Computed values

According to r2SCAN with HSE06 band edges, a film of largely disordered HfPt on a-HfSiO4, with 2 interfacial O atoms per nm² (remark: a learned potential made the glass; doubtful) has a hole barrier height of 4.589 eV.
At the r2SCAN with HSE06 band edges level, a film of crystalline Mo3WN4 on a-ZrO2 (remark: a learned potential made the glass; doubtful) shows a hole barrier height of 3.571 eV.
According to r2SCAN with HSE06 band edges, a film of largely disordered PbW on a-ZrO2, with 4.5 interfacial O atoms per nm² (remark: a learned potential made the glass; doubtful) has a hole barrier height of 3.503 eV.
At the r2SCAN with HSE06 band edges level, a film of BiSi on a-HfO2 (remark: a learned potential made the glass; doubtful) shows a hole barrier height of 3.681 eV.
According to r2SCAN with HSE06 band edges, a film of crystalline MoTaN2 on a-HfO2, with 2 interfacial O atoms per nm² (remark: a learned potential made the glass; doubtful) has a hole barrier height of 4.116 eV.
According to r2SCAN with hybrid band edges, amorphous Hf0.6Ti0.4O2 on GaN (remark: a learned potential made the glass) has a valence band offset (VBO, hole barrier) of 0.921 eV.
According to r2SCAN with HSE06 band edges, a film of crystalline AlRu on a-ZrO2, with 2 interfacial O atoms per nm² (remark: a learned potential made the glass; doubtful) has a hole barrier height of 3.807 eV.
At the r2SCAN+rVV10 with HSE06 band edges level, P4/nmm TaMoN(001) on R-3m Bi2Se3(0001) (remark: this method failed a lab check: a barrier's change between two metals on one substrate) shows a hole barrier height of 1.40 eV.
According to r2SCAN with HSE06 band edges, a film of Fe3Ru on a-HfO2 (remark: a learned potential made the glass; doubtful) has a hole barrier height of 3.554 eV.
According to r2SCAN with HSE06 band edges, a film of crystalline Zr3W on a-Al2O3, with 4.5 interfacial O atoms per nm² (remark: a learned potential made the glass; doubtful) has a hole barrier height of 4.851 eV.
At the r2SCAN with HSE06 band edges level, a film of crystalline W3MoC4 on a-ZrO2, with 4.5 interfacial O atoms per nm² (remark: a learned potential made the glass; doubtful) shows a hole barrier height of 2.97 eV.
According to r2SCAN with HSE06 band edges, a film of crystalline Hf3AlC4 on a-HfSiO4, with 2 interfacial O atoms per nm² (remark: a learned potential made the glass; doubtful) has a hole barrier height of 4.857 eV.
At the r2SCAN with hybrid band edges level, the a-SiO2/4H-SiC heterojunction (remark: a learned potential made the glass) shows a valence band offset (VBO, hole barrier) of 3.523 eV. Experimentally, the interface of SiO2 with SiC (4H) has a valence band offset of 2.9 eV (SiC's edge is the higher, (0001) face, internal photoemission).
At the r2SCAN with hybrid band edges level, amorphous Ba0.7Al0.3O1.15 on 4H-SiC (remark: a learned potential made the glass) shows a valence band offset (VBO, hole barrier) of 1.423 eV.
According to r2SCAN with HSE06 band edges, a film of Ta3Si on a-Al2O3 (remark: a learned potential made the glass; doubtful) has a hole barrier height of 4.454 eV.
At the r2SCAN with HSE06 band edges level, a film of crystalline Ti3HfN4 on a-ZrO2 (remark: a learned potential made the glass; doubtful) shows a hole barrier height of 4.354 eV.
According to r2SCAN with HSE06 band edges, a film of CuNi on a-SiO2 (remark: a learned potential made the glass; doubtful) has a hole barrier height of 5.05 eV.
At the r2SCAN with HSE06 band edges level, a film of Sn3Ir on a-SiO2 (remark: a learned potential made the glass; doubtful) shows a hole barrier height of 4.963 eV.
At the r2SCAN with hybrid band edges level, the a-Al0.9P0.1O1.6/4H-SiC heterojunction (remark: a learned potential made the glass) shows a valence band offset (VBO, hole barrier) of 3.089 eV.
According to r2SCAN with HSE06 band edges, a film of crystalline MoTiN2 on a-Al2O3, with 7 interfacial O atoms per nm² (remark: a learned potential made the glass; doubtful) has a hole barrier height of 2.478 eV.
At the r2SCAN with HSE06 band edges level, RuSc on amorphous ZrO2 (remark: a learned potential made the glass; doubtful) shows a hole barrier height of 4.184 eV.
At the r2SCAN with HSE06 band edges level, a film of Ba3Rh on a-HfSiO4 (remark: a learned potential made the glass; doubtful) shows a hole barrier height of 5.094 eV.
At the r2SCAN+rVV10 with HSE06 band edges level, a film of cubic NiAl (110) on cubic PbS (100) (remark: this method failed a lab check: a barrier's change between two metals on one substrate) shows a hole barrier height of 0.38 eV.
At the r2SCAN with HSE06 band edges level, a film of PtTa on a-ZrO2 (remark: a learned potential made the glass; doubtful) shows a hole barrier height of 3.74 eV.